Calculated properties

silicon(IV) oxide (SiO2) (P6322) was studied in SevenNet-0 (machine-learned potential), where its unit cell volume equals 195.2 Å³ and its number of formula units Z equals 4.
Within LDA, hexagonal close-packed elemental tantalum is found to have a conventional cell volume (2 atoms) of 35.31 Å³.
Within AM05, Mo3Ni (Cmmm) is found to have a cell volume (8 atoms) of 112.9 Å³ and a volume per atom of 14.11 Å³.
Within PBE, Nb3AlCN3 (Pmm2) is found to have a cell volume of 83.85 Å³ and a number of atoms in the cell of 8.
antifluorite dipotassium monoxide was studied in HSE06+D3, where its unit cell volume (Z = 4) equals 242.8 Å³.
HfO10Ti2Zr2 (R3m) was studied in r2SCAN, where its conventional cell volume (hexagonal axes) equals 460.7 Å³ and its number of atoms in the cell equals 45.
Within r2SCAN, Co4GeNb5 (P4/mmm) is found to have a unit cell volume (Z = 1) of 150.4 Å³ and a volume per atom of 15.04 Å³.
Ca4MgS2Te3 (Imm2) was studied in LDA, where its unit cell volume equals 522.8 Å³ and its number of atoms in the cell equals 20.
Na5Cl4Br (R-3m) was studied in PBEsol, where its volume of the unit cell (hexagonal axes) equals 685.9 Å³, its number of atoms in the cell equals 30 and its volume per atom equals 22.86 Å³.
Within PBEsol, AlAs2B7Sb6 (Pm) is found to have a volume of the unit cell (Z = 1) of 288.7 Å³ and a volume per atom of 18.04 Å³.
Within PBEsol, MnS (P63/mmc) (remark: not the ground state) is found to have a unit-cell volume (4 atoms) of 49.98 Å³.
Within r2SCAN, Ba3Cd2Mg3Pd3Zn (Cm) is found to have a unit cell volume of 667.6 Å³ and a number of atoms in the cell of 24.